We ran PBEsol+DMFT on tetragonal SrNb2Si2C (space group P4/mmm) and found that its γ is 7.254 mJ/(mol K²).
When orthorhombic NiGaSe2 (space group Amm2) is calculated with PBEsol+DMFT, the γ is 32.612 mJ/(mol K²).